DFT results

Tl2Nb6VCl18 (R-3); r2SCAN+U; magnetisation μ0M: 0.056 T
tetragonal CrSb2O6 (P4_2/mnm); PET-OMat-S (machine-learned potential) (remark: without LO-TO splitting); highest Γ-point phonon frequency: 605 cm⁻¹
orthorhombic ordered BaSe0.5Te0.5(010) slab (Pmmn), 10.2 Å film; GW (G0W0 from PBE); calculated direct band gap: 3.146 eV
monoclinic Cs2FeAlSe4 (C2); HSE06 hybrid DFT; calculated Eg (direct): 2.50 eV
cubic K2ZnNiF6 (Fm-3m); r2SCAN+U; occupation n_2p per F atom: 5.8; VBM-referenced center of mass of the occupied F 2p partial DOS: -3.04 eV
rhombohedral NaNbO3 (R3c); r2SCAN meta-GGA; enthalpy of formation: -2.76 eV/atom; vs measured: NaNbO3 (Pbcm): formation enthalpy = -1315.9 kJ/mol, or -2.7277 eV/atom (298 K)
PtS (P42/mmc), Pt vacancy, in the growth that favours it most; r2SCAN with HSE06 band edges; E_f(q = -2, EF = E_VBM): 3.05 eV
monoclinic ordered TiTe1.5S0.5 (Pm); r2SCAN+rVV10; 46 component of the elastic stiffness tensor in Voigt notation: 4.9 GPa
tetragonal Al3As2Sb (I-4m2), +1.5% biaxial strain in the (110) plane; PET-OMat-S+D3(BJ) (machine-learned potential); strain energy: 3.103 meV atom⁻¹; direction-averaged in-plane stress σip (positive for tension): 1.352 GPa
tetragonal K2SrV4O12 (P4/nbm); r2SCAN+U; calculated Eg (direct): 3.44 eV; calculated band gap with SOC: 3.43 eV
Ra3P4 (Fdd2); r2SCAN+rVV10; mean Bader atomic volume of radium: 32.7 Å^3; mean Bader atomic volume of phosphorus: 31.8 Å^3
tetragonal Sr2NiIr3Sn4 (P-4m2); r2SCAN meta-GGA; N_4d(EF) of Sr in states/(eV·Sr atom): 0.48; N_3d(EF) of Ni in states/(eV·Ni atom): 0.90; N_5d(EF) of Ir in states/(eV·Ir atom): 0.74; N_5s(EF) of Sn in states/(eV·Sn atom): 0.062; N_5p(EF) of Sn in states/(eV·Sn atom): 0.48
SnGe2Sb3 (C2/m); optB86b-vdW; sliding energy barrier: 7.48 meV/Å²; sliding energy barrier (higher value if there are two interlayer gaps): 7.48 meV/Å²
PbUO4 (Pbcm); HSE06 hybrid DFT; calculated Eg (direct): 3.17 eV; calculated band gap with SOC: 2.77 eV; calculated direct band gap with SOC: 2.83 eV
tetragonal BeCdO2 (I-42d), +2% uniaxial strain along [100], other dimensions held; DD-PBE0; calculated direct band gap: 3.211 eV
orthorhombic Zr3AlSe (Cmcm); HSE06 hybrid DFT; calculated VBM–CBM gap: 0.00 eV
Mg4Rh5Zn (P4/mmm); r2SCAN meta-GGA; 11 component of the elastic stiffness tensor in Voigt notation: 208 GPa; 12 component of the elastic stiffness tensor in Voigt notation: 104 GPa; 13 component of the elastic stiffness tensor in Voigt notation: 103 GPa; 33 component of the elastic stiffness tensor in Voigt notation: 203 GPa; 44 component of the elastic stiffness tensor in Voigt notation: 84.3 GPa; 66 component of the elastic stiffness tensor in Voigt notation: 85.3 GPa
trigonal Ba6ZnMn2Cl6F12 (P-3); r2SCAN+U; electron mass m* in the basal (ab) plane: 1.1 m0; me*[001]: 0.91 m0
orthorhombic SrPb2F6 (Immm); r2SCAN meta-GGA (remark: doubtful); orientationally averaged effective hole mass (harmonic average): 3.293 m0
rhombohedral YSb5O12 (R-3m), at 300 K; r2SCAN meta-GGA; 50% thermal conductivity accumulation frequency at 100 nm grain size: 106 cm⁻¹; 90% thermal conductivity accumulation frequency at 100 nm grain size: 644 cm⁻¹
Lu2Ru3Pt (R-3m); SevenNet-0 (machine-learned potential); enthalpy of formation: -0.60 eV/atom
amorphous TiO2, Cd on Ti's site, mean over sites; HSE06 hybrid DFT (remark: this method missed its lab check; a learned potential made the glass; only 2 of 6 sites gave a value); vertical level position in the gap measured from EV, charge change -1 to -2: 2.76 eV; vertical transition level (-1 → -2), depth below the conduction band minimum: 1.51 eV
orthorhombic Sr2Cu2O5 (Ima2); r2SCAN meta-GGA; shear modulus: 36.9 GPa; Young's modulus E: 99.2 GPa; Poisson ratio: 0.34; mass density: 5.43 g/cm³; bulk modulus B: 105 GPa; elastic anisotropy (universal index): 2.3
orthorhombic In3AlAs2Sb2 (Fmm2); r2SCAN meta-GGA; Voigt–Reuss–Hill shear modulus: 27.90 GPa; VRH-averaged elastic modulus E: 71.26 GPa; ν_VRH: 0.277; hardness (Vickers, empirical estimate): 4.213 GPa; aggregate compressional wave velocity VP: 4.148 km s⁻¹